Calculated properties

Calculations on Y3AlIn2O9 (Cc, No. 9) with DFT (r2SCAN) yield a mean high-frequency relative permittivity of 3.874 and a mean long-wavelength refractive index of 1.968.
Calculations on Fr2AgAuS2 (C2/m, No. 12) with GAM yield a mean high-frequency relative permittivity of 4.074 and a mean long-wavelength refractive index of 2.018.